First-principles data

Crystal, Space group, Theory, Calculated min. direct gap [eV]
trigonal LiAgMgS2, P3m1, r2SCAN, 2.34
rhombohedral TlNi2S3, R-3m, HSE06, 1.34
cubic BaPaTaO6, F-43m, r2SCAN, 3.61
orthorhombic ordered Mg0.5Zn0.5Te0.25Se0.75, Amm2, HSE06, 2.17